Q: What does r²SCAN give for TiScN₂ (space group R-3m)?
A: The dip position in the reflection spectrum is 600 nm and the dip reflectance is 18 %.

Q: What does r²SCAN give for ZnY₃N (space group Pnma)?
A: The dip position in the reflection spectrum is 480 nm and the dip reflectance is 43 %.

Q: What does r2SCAN+rVV10 give for SnY₅Se₅ (space group C2/m)?
A: The dip position in the reflection spectrum is 520 nm and the dip reflectance is 23 %.

Task: estimate the r²SCAN result for BaIn4 (space group C2/m).
Answer: dip position in the reflection spectrum 620 nm and dip reflectance 60 %

Task: estimate the r²SCAN result for SrIrZn (space group Imma).
Answer: dip position in the reflection spectrum 410 nm and dip reflectance 43 %

Q: What does r2SCAN+rVV10 give for Cs2PdI6 (space group Fm-3m)?
A: The dip position in the reflection spectrum is 590 nm and the dip reflectance is 6 %.

Task: estimate the r²SCAN result for LaAg2Si2 (space group P4/nmm).
Answer: dip position in the reflection spectrum 720 nm and dip reflectance 46 %

Q: What does r²SCAN give for AlIrCrTi (space group F-43m)?
A: The dip position in the reflection spectrum is 480 nm and the dip reflectance is 47 %.

Q: What does r²SCAN give for TaPd6Sn (space group P4/mmm)?
A: The dip position in the reflection spectrum is 600 nm and the dip reflectance is 58 %.

Task: estimate the r²SCAN result for CoYSiN (space group P4/nmm).
Answer: dip position in the reflection spectrum 630 nm and dip reflectance 29 %

Q: What does r²SCAN give for Sn₄NiBa₃ (space group Pmmn)?
A: The dip position in the reflection spectrum is 620 nm and the dip reflectance is 39 %.

Q: What does r²SCAN give for Hf2Al4C5 (space group R-3m)?
A: The dip position in the reflection spectrum is 410 nm and the dip reflectance is 21 %.